Calculated properties

formula  space group  method  remark  result
RbFeMo2O8  P-3m1  r²SCAN+U  the magnetic order is undecided  total magnetic moment per formula unit 0.00 μB
FeNi3B4  Cm  PBEsol  -  total magnetic moment 0.43 μB per formula unit
Cs6MgGe8  Pnnm  HSE06  -  total magnetic moment 0.00 μB/formula unit
Sr2NiO3  Immm  r²SCAN+U  -  net moment 0.00 μB per formula unit